Simulation summary

orthorhombic Mn2SiO4 [Pnma], neutral V_O center
functional: r²SCAN
vacancy-induced change in total magnetic moment: 0.00 μB

La2ZnO2Te2 [P42/nmc], neutral Zn vacancy
functional: r²SCAN
vacancy-induced change in total magnetic moment: 0.00 μB

monoclinic CuMg2V2O8 [P21/c], neutral v_O center
functional: r2SCAN+U
vacancy-induced change in total magnetic moment: -2 μB

monoclinic VAs2O5 [C2/c], neutral v_As center
functional: r2SCAN+U
vacancy-induced change in total magnetic moment: 1 μB